Crystal	Method	Remark	Result
YPt2(111) on Te2SO7(110)	r2SCAN+rVV10	this method failed a lab check: work of separation	work of separation W_sep 3.16 J/m2
P-6m2 WC(10-10) on Pnma Sb2Se3(100)	r2SCAN+rVV10	this method failed a lab check: work of separation	work of separation W_sep 0.82 J/m2
Pb(100) on HfN(100)	r2SCAN+rVV10	-	work of separation W_sep 1.31 J/m2; d_min (film–substrate) 2.69 Å; contact potential difference (CPD) 1.64 eV
Sn(110) on SrN6(011)	r2SCAN+rVV10	this method failed a lab check: work of separation	work of separation W_sep 0.27 J/m2
IrSi(010) on LaOF(100)	r2SCAN+rVV10	this method failed a lab check: work of separation	work of separation W_sep 1.31 J/m2
P21 Te2O5(001) on F-43m BP(110)	r2SCAN+rVV10	-	work of separation W_sep 1.36 J/m2; d_min (film–substrate) 1.45 Å
Sb2Se3(100) on LiO(10-10)	r2SCAN+rVV10	-	work of separation W_sep 0.184 J/m2; d_min (film–substrate) 2.47 Å; interface dipole 0.679 eV
BeO(11-20) on CaZnF4(101)	r2SCAN+rVV10	-	work of separation W_sep 1.06 J/m2; d_min (film–substrate) 1.63 Å; interface dipole 0.880 eV
BaNb4O6(100) on AgCuS(010)	r2SCAN+rVV10	this method failed a lab check: work of separation	work of separation W_sep 1.78 J/m2
P63/mmc Lu(0001) on Fm-3m TiN(100)	r2SCAN+rVV10	-	work of separation W_sep 2.62 J/m2; d_min (film–substrate) 2.28 Å; contact potential difference (CPD) 0.718 eV
SrCaGe(100) on MgO(100)	r2SCAN+rVV10	-	work of separation W_sep 0.421 J/m2; d_min (film–substrate) 2.65 Å; interface dipole 0.576 eV
PbTe(100) on Te(10-10)	r2SCAN+rVV10	-	work of separation W_sep 0.367 J/m2; d_min (film–substrate) 3.36 Å; interface dipole -0.0274 eV
BaMgF4(010) on SrF2(110)	r2SCAN+rVV10	-	work of separation W_sep 1.14 J/m2; d_min (film–substrate) 2.43 Å; interface dipole 1.34 eV
Ti3AlN(100) on Au(100), fit 2	r2SCAN+rVV10	-	work of separation W_sep 3.86 J/m2; d_min (film–substrate) 2.74 Å; contact potential difference (CPD) -1.08 eV
I-4 ZnAl2Te4(100) on P42/mnm GeO2(110)	r2SCAN+rVV10	-	work of separation W_sep 0.237 J/m2; d_min (film–substrate) 1.82 Å; interface dipole -0.354 eV
Ta3B2(100) on SnTe(100)	r2SCAN+rVV10	this method failed a lab check: work of separation	work of separation W_sep 2.92 J/m2
cubic GaN(110) on Ag2SO4(011)	r2SCAN+rVV10	-	work of separation W_sep 1.40 J/m2; d_min (film–substrate) 2.04 Å; interface dipole 0.71 eV
HfSi2(010) on WTe2(001)	r2SCAN+rVV10	-	work of separation W_sep 0.92 J/m2; d_min (film–substrate) 2.74 Å; contact potential difference (CPD) -0.15 eV
P-1 In4Sn3O12(001) on R-3 MgPdF6(0001)	r2SCAN+rVV10	-	work of separation W_sep 1.08 J/m2; d_min (film–substrate) 1.91 Å; interface dipole -2.77 eV
two-layer arsenic	r2SCAN+rVV10	-	ideal work of separation 0.211 J/m2; shear-mode force constant per unit area 10.1 GPa/nm; van der Waals gap (nucleus to nucleus) 3.37 Å
K2Se3(100) on YF3(010)	r2SCAN+rVV10	-	work of separation W_sep 0.304 J/m2; d_min (film–substrate) 2.62 Å; interface dipole 0.0918 eV
ZnAl2O4(110) on BP(110)	r2SCAN+rVV10	-	work of separation W_sep 1.79 J/m2; d_min (film–substrate) 1.45 Å; interface dipole -1.19 eV
Ru(0001)–rhombohedral perovskite-structured LaAlO3(10−10) interface	r2SCAN+rVV10	this method failed a lab check: a work of adhesion's change between two substrates	work of separation W_sep 1.15 J/m2; work of adhesion (capped at twice the metal surface energy) 1.15 J/m2; Young–Dupré contact angle 130 °
R-3m RbTbS2(0001) on Cmcm InPO4(010)	r2SCAN+rVV10	-	work of separation W_sep 0.53 J/m2; d_min (film–substrate) 2.83 Å; interface dipole -4.00 eV